{"compound": "B2 cesium chloride", "measured": "zone-centre TO phonon = 99 cm⁻¹ (infrared reflectivity oscillator fit)", "method": "r2SCAN+D4", "ω_TO(Γ) [cm^-1]": 98.2}
{"compound": "amorphous W65Si35", "method": "r2SCAN", "remark": "a learned potential made the glass; this method failed its lab check", "total thermal conductivity κ_tot at T = 300 K [W/(m K)]": 4.68, "electronic part of the thermal conductivity (κ_el) at 300 K [W/(m K)]": 4.19, "vibrational contribution to the thermal conductivity at 300 K [W/(m K)]": 0.49}
{"compound": "Ba3Y4O9", "space_group": "R32", "system": "O 1s core level, reference: IrO2, in space group 136", "method": "r2SCAN", "E_B referred to the valence-band maximum (VBM) [eV]": 527.31, "core-level shift [eV]": -2.69, "initial-state term of the binding energy shift ΔE_B [eV]": -4.16, "final-state contribution to the core-level shift [eV]": 1.47}
{"compound": "C2H2BrN3", "space_group": "Pbca", "method": "r2SCAN+rVV10", "occupation n_2p per C atom": 2.3, "carbon 2p band centre (filled states only, valence band top at zero) [eV]": -5.01, "occupation n_1s per H atom": 0.6, "hydrogen 1s band centre (filled states only, valence band top at zero) [eV]": -7.26, "occupation n_2p per N atom": 3.5, "nitrogen 2p band centre (filled states only, valence band top at zero) [eV]": -4.26}
{"compound": "Zn2AsPO7", "space_group": "Cm", "method": "r2SCAN", "density [g cm⁻³]": 4.60}
{"compound": "BiCrSe2", "space_group": "P21/m, #11", "method": "r2SCAN+rVV10", "magnetic moment [μB per atom]": 0.00}
{"compound": "neodymium carbodiimide", "space_group": "R-3c, #167", "method": "r2SCAN", "bulk elastic modulus [GPa]": 76}
{"compound": "V4Ga2CN", "space_group": "P-3m1, #164", "method": "r2SCAN", "atomic volume [Å^3/atom]": 11.6}
{"compound": "Y6MgZn2", "space_group": "Immm, #71", "method": "r2SCAN", "magnetic moment [μB per atom]": 0.00}
{"compound": "SrLaIr4", "space_group": "F-43m, #216", "system": "193Ir Mössbauer resonance", "method": "r2SCAN", "isomeric shift of iridium referred to Ir metal [mm/s]": 1.15}
{"compound": "SrMg2Sb2", "space_group": "P-3m1", "system": "Te on Sb's site", "method": "r2SCAN+rVV10 with HSE06 band edges", "trap level E_t − E_v (1+/0) [eV]": 1.48, "trap depth E_c − E_t (1+/0) [eV]": 0.02}
{"compound": "Sr2BiNiO6", "space_group": "P21/c, #14", "method": "r2SCAN+U", "elastic constant C44 [GPa]": 72.4, "elastic constant C55 [GPa]": 57.8, "elastic constant C66 [GPa]": 69.9, "elastic constant C15 [GPa]": -19.9, "elastic constant C25 [GPa]": 2.2, "elastic constant C35 [GPa]": -14.2}